Calculated properties

In3TeSe3 (R-3) / HSE06 hybrid DFT / computed band gap with spin-orbit coupling: 0.00 eV
orthorhombic Hf$_3$N$_4$ (Imma) / r2SCAN meta-GGA / energy of formation: -1.86 eV per atom
(20$\bar{1}$) monoclinic Mg$_2$TaN$_3$ surface (C2/c), terminated by Mg$_2$TaN$_3$ over Mg$_2$TaN$_3$, from the bulk band edges / r2SCAN meta-GGA / surface electron affinity: 2.78 eV
rhombohedral NaAg$_2$PuCl$_6$ (R$\bar{3}$) / r2SCAN+rVV10 / electron mass (along c): 44 m_e
orthorhombic CrCoP (Pnma), selenium substitutional on phosphorus, site fraction 1/8 / MACE-MPA-0 (machine-learned potential) / substitution energy: 2.22 eV
spinel MgSc$_2$S$_4$, zirconium substitutional on scandium / DD-RSH-CAM (remark: further charges may be stable) / transition level above valence band (+1/0): 2.70 eV / transition level below conduction band (+1/0): 0.54 eV
tetragonal Co$_3$ZnAl$_2$ (P4/mmm) / r2SCAN meta-GGA / elastic constant (C11): 284 GPa / elastic constant (C12): 100 GPa / elastic constant (C13): 96.8 GPa / elastic constant (C33): 205 GPa / elastic constant (C44): 155 GPa / elastic constant (C66): 151 GPa
PbSnSSe (P2/m), +1.6% biaxial strain in the (010) plane / MACE-MPA-0 (machine-learned potential) / lowest optical phonon at the zone centre (negative if imaginary): -90.31 cm⁻¹